Simulation summary

[DFT-r2SCAN] Nb6NiAl2 (P-62m): ε″ (interband, 3 eV) = 20, ε″ (interband, 5 eV) = 11
[DFT-r2SCAN] Au₂Bi₂CsK₃ (Pm, #6): mean distance between the bismuth site and the 2 closest atoms = 2.747 Å
[r2SCAN+D3(BJ)] cubic CdO₂ (Pa-3, #205), (110)-plane biaxial strain: -3.6%: min. optical phonon freq. at Γ (imag. as negative) = 68.20 cm-1, mean electronic dielectric constant ε_∞ = 3.904, isotropically averaged refractive index n(λ → ∞) = 1.976
[DFT-r2SCAN] InF3 (R-3c): incompressibility = 20 GPa
[DFT-r2SCAN] AlMg₅ (P-62m, #189): shortest Mg–Mg distance = 3.04 Å, Mg–Al nearest-neighbor distance = 3.07 Å
[r2SCAN+rVV10] P6₃/mmc Co(10-10) on a P-3m1 La₂O₂S(01-11) substrate (remark: this method failed a lab check: work of separation): work of interfacial separation = 1.36 J/m^2
[r2SCAN+rVV10] GeO₈P₂Zn (C2/m, #12): net magnetic moment μ = 0.0 μ_B/atom
[r2SCAN+rVV10] F-43m TmNiSb(110) on a F-43m AlSb(110) substrate: work of interfacial separation = 1.97 J/m^2, closest atomic contact across the interface = 2.66 Å, interfacial dipole energy = -0.316 eV
[DFT-r2SCAN] AgHfNb (P4/nmm, #129): unsigned quadrupole coupling constant (QCC) of Nb = 40.9 MHz, highest pure quadrupole resonance frequency of niobium = 6.81 MHz, EFG V_zz (Ag) = -4.91 ×10²¹ V/m², EFG asymmetry parameter η at the Ag site = 0.00
[DFT-r2SCAN] Ca2Cu2SbP (P-6m2): volume-normalised absorption cross-section of a small spherical particle in water over 400–700 nm = 11 μm²/μm³, volume-normalised absorption cross-section of a small spherical particle in water over 700–1350 nm = 0.32 μm²/μm³
[DFT-r2SCAN] HfMn4B2 (Cmmm): normalized volume derivative of the magnetic moment, (V/M)(dM/dV) = 1.55, B = 155 GPa
[DFT-r2SCAN] AlBa₃Zn₃ (Cmcm, #63): reflectance trough wavelength = 410 nm, reflectance at the local minimum of the reflection spectrum = 44 %